{"compound": "TlSiP", "space_group": "R3m", "method": "DFT (PBEsol)", "bulk modulus [GPa]": 64}
{"compound": "Si₀.₆Bi₀.₂₅Hf₀.₁₅O₁.₈₇₅ glass", "method": "r2SCAN+rVV10", "remark": "a learned potential made the glass; this method failed its lab check; its conductivities tend to be low", "Allen-Feldman thermal conductivity (600 K) [W/(m K)]": 0.632}
{"compound": "Tl₂Cr₂TeS₆", "space_group": "C2/m", "method": "HSE06 hybrid DFT", "calculated band gap [eV]": 1.04}
{"compound": "CuFeTeO₆", "space_group": "P4₂nm", "method": "r2SCAN+U and HSE06", "largest longitudinal e [C/m²]": 0.15, "largest longitudinal d [pC/N]": 0.8, "largest shear d [pC/N]": 2.1, "size of hydrostatic d [pC/N]": 0.2, "largest longitudinal g [mV m/N]": 5.2, "largest thickness coupling k2 [%]": 0.1}